{"compound": "CuZr4", "space_group": "C2/m, no. 12", "system": "fixed Zr4Ag cell", "method": "vdW-DF-cx", "calculated bandgap [eV]": 0.00}
{"compound": "EuNaP2S6", "space_group": "P-1, no. 2", "method": "r2SCAN", "ΔHf [eV/atom]": -0.98}
{"compound": "SSb2Sr4", "space_group": "I4/mmm, no. 139", "method": "vdW-DF2", "ΔHf [eV/atom]": -1.38}
{"compound": "Ge12Pd4Sr", "space_group": "Im-3, no. 204", "method": "r2SCAN", "compression modulus [GPa]": 98}
{"compound": "AgCl3Na2", "space_group": "Immm, no. 71", "method": "PBEsol", "lowest zone-centre optic mode frequency (negative when imaginary) [cm-1]": 54.38, "mean electronic dielectric constant ε∞": 3.321, "direction-averaged n(0)": 1.822}
{"compound": "Cd4MgS2Se3", "space_group": "C2, no. 5", "method": "HSE06", "calculated bandgap [eV]": 2.07}
{"compound": "CoMnSc2O6", "space_group": "P21/c", "method": "r²SCAN+U", "Vzz(Co) [×10²¹ V/m²]": 9.86, "EFG asymmetry parameter η at the Co site": 0.81, "unsigned quadrupole coupling constant (QCC) of Co [MHz]": 100, "highest-frequency Co NQR line [MHz]": 19.9, "Vzz(Mn) [×10²¹ V/m²]": -2.21, "EFG asymmetry parameter η at the Mn site": 0.26}
{"compound": "F2O6S2Zn", "space_group": "P-3, no. 147", "method": "r²SCAN+rVV10 and r²SCAN", "Froehlich coupling parameter of the electron polaron": 2.96, "binding energy of the electron polaron [meV]": 159, "conduction-band polaron mass [mₑ]": 1.2, "Fröhlich α (holes)": 8.95, "effective LO phonon energy ħω_LO [meV]": 51}
{"compound": "ordered Hg0.25Cd0.75Se", "space_group": "P-43m, no. 215", "system": "fixed HgZn3Se4 cell", "method": "HSE06", "remark": "without LO-TO splitting", "ω_max(Γ) [cm-1]": 243}
{"compound": "TiCoAl2", "space_group": "P4/mmm", "method": "HSE06", "mean density of states in a window of roughly ±0.4 eV centred on EF [states/eV per atom]": 0.440}
{"compound": "amorphous Fe45Co28Al15Zr12", "method": "r2SCAN", "remark": "a learned potential made the glass", "harmonic cV at 100 K [J/(g K)]": 0.237, "harmonic cV at 150 K [J/(g K)]": 0.321, "harmonic cV at 200 K [J/(g K)]": 0.365, "harmonic cV at 250 K [J/(g K)]": 0.389, "harmonic cV at 300 K [J/(g K)]": 0.403, "harmonic cV at 400 K [J/(g K)]": 0.419}
{"compound": "Ba4BiSe2", "space_group": "I41/amd, no. 141", "method": "r²SCAN+rVV10", "net spin magnetisation including spin-orbit coupling [μB per formula unit]": 0.94}